Computed values

Task: estimate the mBEEF result for Hf4Fe3Zn (P4/mmm) (remark: doubtful).
Answer: density of states within about 0.2 eV of the Fermi level 0.262 states/eV per atom

Q: What does HSE give for C1 Ge1 Y2 (#166)?
A: The calculated band gap is 0.0 eV.

Task: estimate the optB86b-vdW result for ordered Mg0.5Hg0.5Te0.5Se0.5 (#8) (remark: doubtful: it includes the strain energy of another functional's geometry).
Answer: energy of mixing from MgHgSe2 and MgHgTe2 in the Cm structure -10.89 meV/atom

As measured, BaTiO3 (perovskite, P4mm) has a refractive index of 2.412 (in the basal plane, ferroelectric).
Task: estimate the r2SCAN shifted to the HSE06 gap result for BaTiO3 (P21/m).
Answer: refractive index at 589 nm (at 31° from a) 1.79, refractive index at 589 nm (along b) 1.84 and refractive index at 589 nm (at 50° from c) 1.88

Task: estimate the r²SCAN result for Au1 Ge1 P3 Si1 (#8) (at T = 600 K) (remark: metallic, and in good metals electrons carry most of the heat; the lattice part leaves out scattering by electrons, so may be too high).
Answer: lattice thermal conductivity 3.3 W/(m K), isotopically pure lattice thermal conductivity 3.3 W/(m K), lattice thermal conductivity in 100 nm grains 2.0 W/(m K), lattice thermal diffusivity 1.6 mm²/s, isochoric heat capacity 2.01 MJ/(m³ K) and heat capacity weighted anharmonic linewidth percent of frequency 3.1

Q: What does r2SCAN with HSE06 band edges give for lithium on the mercury site in ordered Mg0.75Hg0.25S (#31)?
A: The unpaired electrons (charge +1) is 0.00, the unpaired electrons (charge 0) is 1 and the unpaired electrons (charge -1) is 0.00.

Q: What does r2SCAN+U give for SrFeTeO6 (C2)?
A: The bulk over shear modulus is 2.20, the longitudinal sound speed is 5.67 km/s, the transverse sound speed is 3.02 km/s, the mean sound speed is 3.37 km/s, the Debye temperature is 419 K and the minimum lattice thermal conductivity is 1.1 W/(m K).

Q: What does G₀W₀@r2SCAN (with r2SCAN's spin-orbit coupling added) give for CsTlO2 (R-3m)?
A: The calculated excess of the least direct gap over the band gap by G0W0 with spin-orbit coupling is 0.14 eV.